DFT results

monoclinic Rb2CN2 in C2/m by GGA-PBEsol -> G_VRH 10.43 GPa, Young's modulus (Voigt–Reuss–Hill average) 27.99 GPa, ν_H 0.341, polycrystalline longitudinal elastic wave velocity v_l 3.527 km s⁻¹, shear sound speed (polycrystalline) 1.731 km s⁻¹